AuPS4 (P-1); r2SCAN+rVV10; main component V_zz of the EFG tensor at P -1.60 ×10²¹ V/m²; asymmetry parameter of the electric field gradient at P 0.36
RbPSeS2 (Immm), 300 K; r2SCAN+rVV10; median phonon group velocity (heat-carrying modes, minimum-κ direction) 1.1 km/s; τ_median of heat carriers along the axis of smallest κ 8.0 ps
m-zirconium(IV) oxide, Hf–Ti defect pair (Hf_Zr–Ti_Zr); HSE06 hybrid DFT (remark: shallow levels aren't counted); highest stable charge state 1 e; lowest stable charge state -2 e
YNi2Zn3 (P6/mmm), neutral vacancy on the Y sublattice, 36-atom cell, μ_i = μ_i(pure element); r2SCAN meta-GGA; E_f 4.11 eV
WSiO5 (C2/c); r2SCAN meta-GGA; shear modulus 61.3 GPa; Young's modulus of elasticity 148 GPa; negative ratio of transverse to axial strain 0.21; theoretical density 5.51 g/cm^3; bulk modulus of elasticity 48.2 GPa; universal anisotropy 5.8
Ca4As2HBr (R-3m); DFT (PBEsol); CBM effective mass 0.62 m_0
Ag2AsS3 (Imm2); r2SCAN meta-GGA; stiffness matrix element C44 19.4 GPa; stiffness matrix element C55 13.2 GPa; stiffness matrix element C66 5.8 GPa
LaSiAl3 (I4mm), using the LaGaAl3 cell parameters; HSE06 hybrid DFT; density of states within about 0.2 eV of the Fermi energy 0.311 states/eV per atom
δ′-dititanium nitride (I41/amd), -1% biaxial strain parallel to (100); GFN1-xTB (tight binding); strain energy E_s 0.986 meV per atom; average of the two in-plane principal stresses (tension taken as positive) -1.636 GPa
amorphous hafnium tantalum aluminum zirconium oxide (Ta/(Hf+Ta+Al+Zr) = 0.29, Al/(Hf+Ta+Al+Zr) = 0.18, Zr/(Hf+Ta+Al+Zr) = 0.17); r2SCAN+rVV10 (remark: a learned potential made the glass); mass per unit volume 7.53 g/cm^3
half-Heusler TaPtGa, substitutional Si on the Ga site; HSE06 hybrid DFT (remark: further charges may be stable); E(+1/0) - E_VBM 1.63 eV; donor ionization energy (+1/0) 0.00 eV
Cd2SSe (I41/amd), +1.5% equibiaxial strain in (001), other strain components zero; CHGNet 0.3.0 (machine-learned potential); strain energy E_s 3.470 meV per atom; average of the two in-plane principal stresses (tension taken as positive) 1.465 GPa
P63/mmc Tc(0001) on R-3m Bi2GeTe4(0001); r2SCAN+rVV10 (remark: this method failed a lab check: work of separation); ideal work of separation 1.68 J/m2
La2AgAu4Ga3 (P-4m2); r2SCAN meta-GGA; Fermi-level DOS including spin-orbit effects 0.50 per eV per atom
SrSeO4 (strontium selenate) (Cmce); r2SCAN meta-GGA; electron density-of-states effective mass 0.56 m_0; conduction band effective density of states N_c at 300 K 1.1e+19 per cm³; energy offset of the second conduction band from the first 0.96 eV; hole effective mass 5.3 m_0; DOS effective mass m*_DOS (holes) 5.6 m_0; N_V (300 K) 3.3e+20 per cm³
Na3Cd2TcO6 (C2/m); r2SCAN shifted to the HSE06 gap; refractive index at 589 nm for light polarized at 31° to b 0.07; RI at 589 nm (close to the ab-plane normal) 1.67; index of refraction at 589 nm along a principal axis tilted 32° from a 2.16
Ag2GeBr4 (Fdd2); r2SCAN+rVV10; atomic volume 26.9 Å3/atom
InSb2Se3 (C2/m); r2SCAN+rVV10; theoretical density 5.56 g/cm^3; decomposition energy (negative if stable) 88 meV per atom; cohesion energy 3.05 eV per atom; DOS at the Fermi level 0.01 per eV per atom
DyPaNi2B8(112) surface (I4/mmm), non-spin-polarized; r2SCAN meta-GGA; work function φ 3.86 eV
Sr3Se2S (P-3m1), at 600 K; r2SCAN+rVV10; frequency at which the normalised accumulated lattice thermal conductivity reaches 50% 68 cm^-1; frequency at which the normalised accumulated lattice thermal conductivity reaches 90% 115 cm^-1
Mo2IrPt5 (Amm2), +2% biaxial strain parallel to (001); r2SCAN meta-GGA; length of lattice vector a 4.677 Å; lattice parameter b 5.610 Å; unit-cell parameter c 9.456 Å; theoretical density 18.20 g/cm^3; average distance from each atom to its closest neighbor 2.701 Å; minimum distance from Mo to its nearest neighbors 2.740 Å
HgInSeI (P3m1); r2SCAN+rVV10 shifted to the HSE06 gap; calculated onset–gap separation (E_onset − E_gap) 0.11 eV; direct-transition absorption onset at α = 10 × 10⁴ cm⁻¹ 2.83 eV; α_direct at λ = 589 nm 3.4 per μm; ideal solar cell efficiency for a 0.5 μm thick absorber with direct absorption only 28.2 %
PbN2Br2 (C2/m); r2SCAN+rVV10; DOS effective mass m*_DOS (holes) 8.7 m_0; N_V (300 K) 6.4e+20 per cm³; energy separation between the two highest valence bands 0.87 eV
D03 Ni3Sn; G0W0 from r2SCAN; excited-electron lifetime at 2 eV from one-shot GW 5.0 fs; electron IMFP at 2 eV (G0W0) 5.8 nm; electron IMFP at 5 eV (G0W0) 2.2 nm; quasihole lifetime at 2 eV from one-shot GW 1.7 fs; inelastic scattering length of holes at 2 eV in the G0W0 approximation 0.2 nm